First-principles data

Task: estimate the r2SCAN + SOC result for As1 N1 Ni2 Sr1 (space group Cmcm, No. 63).
Answer: orbital magnetic moment of nickel with spins along c 0.039 μB

Task: estimate the r2SCAN + SOC result for Cr1 Ni1 Rh1 Ru1 (space group Pmmm, No. 47).
Answer: orbital magnetic moment of chromium with spins along the a axis -0.005 μB, orbital magnetic moment of nickel with spins along the a axis 0.052 μB, orbital moment μL of Cr for b-axis magnetisation 0.001 μB and orbital moment μL of Ni for b-axis magnetisation 0.049 μB

Task: estimate the r2SCAN + SOC result for Fe1 V1 (space group Pm-3m, No. 221).
Answer: orbital magnetic moment of vanadium with spins along the a axis -0.024 μB and orbital magnetic moment of iron with spins along the a axis 0.038 μB

Task: estimate the r2SCAN + SOC result for Mn3 N1 Si1 (space group Cmcm, No. 63).
Answer: local orbital moment on N with [1 −0.31 0] as the spin quantisation axis -0.003 μB and orbital magnetic moment of nitrogen with spins along c 0.000 μB

Task: estimate the r2SCAN + SOC result for Ta2MnRh (space group P4/mmm).
Answer: orbital magnetic moment of tantalum with spins along c -0.006 μB, orbital magnetic moment of rhodium with spins along c -0.001 μB and orbital magnetic moment of manganese with spins along the a axis -0.004 μB

Task: estimate the r2SCAN + SOC result for Co2Ni3Cu (space group P4/mmm).
Answer: orbital magnetic moment of cobalt with spins along c 0.076 μB and orbital magnetic moment of cobalt with spins along the a axis 0.071 μB

Task: estimate the r2SCAN + SOC result for N1 Pt1 V2 (space group R-3m, No. 166).
Answer: orbital magnetic moment of vanadium with spins along c -0.004 μB, orbital magnetic moment of vanadium with spins along the a axis 0.008 μB and orbital magnetic moment of platinum with spins along the a axis -0.001 μB

Task: estimate the r2SCAN + SOC result for CsBa2Cr2H11 (space group I4/mmm).
Answer: orbital magnetic moment of chromium with spins along c -0.023 μB

Q: What does r2SCAN + SOC give for elpasolite Cs₂KGdCl₆?
A: The orbital magnetic moment of gadolinium with spins along the a axis is 0.013 μB.

Task: estimate the r2SCAN + SOC result for Ge1 Ni14 V1 (space group P4/mmm, No. 123).
Answer: orbital magnetic moment of vanadium with spins along c -0.013 μB and orbital magnetic moment of vanadium with spins along the a axis -0.008 μB

Task: estimate the r2SCAN + SOC result for C3 Fe1 Y3 (space group Cmcm, No. 63).
Answer: orbital moment μL of Fe for b-axis magnetisation 0.027 μB

Task: estimate the r2SCAN + SOC result for Cr1 F6 Zr1 (space group I4/mmm, No. 139).
Answer: orbital magnetic moment of chromium with spins along c -0.039 μB

Q: What does r2SCAN + SOC give for CrMnCo2 (space group I4/mmm)?
A: The orbital magnetic moment of cobalt with spins along c is 0.057 μB and the orbital magnetic moment of cobalt with spins along the a axis is 0.058 μB.

Task: estimate the r2SCAN + SOC result for Ni8PtGe2 (space group Immm).
Answer: orbital magnetic moment of platinum with spins along c 0.020 μB

Task: estimate the r2SCAN + SOC result for Co1 Fe4 Pt1 Si2 (space group P-4m2, No. 115).
Answer: orbital magnetic moment of cobalt with spins along c 0.032 μB, orbital magnetic moment of platinum with spins along c 0.034 μB, orbital magnetic moment of cobalt with spins along the a axis 0.032 μB and orbital magnetic moment of platinum with spins along the a axis 0.039 μB

Q: What does r2SCAN + SOC give for Co4 Ir5 (space group Immm, No. 71)?
A: The orbital magnetic moment of cobalt with spins along c is 0.080 μB.

Q: What does r2SCAN + SOC give for Cl6 Cs1 Hg1 Mo1 (space group P312, No. 149)?
A: The orbital magnetic moment of molybdenum with spins along [120] is -0.056 μB.

Q: What does r2SCAN + SOC give for Fe5 Ni1 Rh6 (space group Cmmm, No. 65)?
A: The orbital moment μL of Ni for b-axis magnetisation is 0.080 μB and the orbital magnetic moment of nickel with spins along c is 0.085 μB.

Task: estimate the r2SCAN + SOC result for Mn1 Pt3 Se8 (space group R-3m, No. 166).
Answer: orbital magnetic moment of manganese with spins along the a axis 0.025 μB

Task: estimate the r2SCAN + SOC result for B6 Cr1 Hf2 (space group P6/mmm, No. 191).
Answer: orbital magnetic moment of chromium with spins along c 0.032 μB

Task: estimate the r2SCAN + SOC result for Al4 Co2 Ni1 Pt1 (space group R-3m, No. 166).
Answer: orbital magnetic moment of cobalt with spins along c 0.028 μB, orbital magnetic moment of nickel with spins along c 0.015 μB, orbital magnetic moment of platinum with spins along c 0.015 μB, orbital magnetic moment of nickel with spins along the a axis 0.014 μB and orbital magnetic moment of platinum with spins along the a axis 0.016 μB

Task: estimate the r2SCAN + SOC result for Fe1 Ge1 Mo1 O6 (space group P4₂nm, No. 102).
Answer: orbital magnetic moment of iron with spins along c 0.015 μB, orbital magnetic moment of molybdenum with spins along c -0.034 μB, orbital magnetic moment of iron with spins along the a axis 0.013 μB and orbital magnetic moment of molybdenum with spins along the a axis -0.026 μB

Task: estimate the r2SCAN + SOC result for Cr1 Ge1 Nb1 (space group P-62m, No. 189).
Answer: orbital magnetic moment of niobium with spins along the a axis -0.008 μB

Task: estimate the r2SCAN + SOC result for Co1 Zn1 (space group P4/nmm, No. 129).
Answer: orbital magnetic moment of cobalt with spins along c 0.069 μB and orbital magnetic moment of cobalt with spins along the a axis 0.075 μB

Task: estimate the r2SCAN + SOC result for Cu2 Ni1 Pd2 (space group C2/m, No. 12).
Answer: orbital moment μL of Ni for b-axis magnetisation 0.068 μB

Q: What does r2SCAN + SOC give for As1 Co2 Ge1 Sr1 (space group I4mm, No. 107)?
A: The orbital magnetic moment of cobalt with spins along [110] is 0.057 μB.

Q: What does r2SCAN + SOC give for Al1 Rh1 Ti1 V1 (space group F-43m, No. 216)?
A: The orbital magnetic moment of titanium with spins along the a axis is 0.003 μB, the orbital magnetic moment of vanadium with spins along the a axis is -0.003 μB and the orbital magnetic moment of rhodium with spins along the a axis is -0.002 μB.

Task: estimate the r2SCAN + SOC result for Fe1 Hf2 Pd1 (space group P4/mmm, No. 123).
Answer: orbital magnetic moment of iron with spins along c 0.041 μB and orbital magnetic moment of iron with spins along the a axis 0.032 μB

Q: What does r2SCAN + SOC give for Fe1 P2 Ti6 (space group P-62m, No. 189)?
A: The orbital moment μL of Fe for b-axis magnetisation is 0.007 μB.

Q: What does r2SCAN + SOC give for Au1 Fe1 Zr2 (space group P4/mmm, No. 123)?
A: The orbital magnetic moment of iron with spins along c is 0.045 μB and the orbital magnetic moment of iron with spins along the a axis is 0.048 μB.

Task: estimate the r2SCAN + SOC result for CdI2-type VI2 (space group P-3m1).
Answer: orbital magnetic moment of vanadium with spins along the a axis 0.016 μB

Task: estimate the r2SCAN + SOC result for Cr2 O6 Pd1 (space group Pnnm, No. 58).
Answer: orbital moment μL of Cr for b-axis magnetisation -0.028 μB and orbital magnetic moment of chromium with spins along c -0.027 μB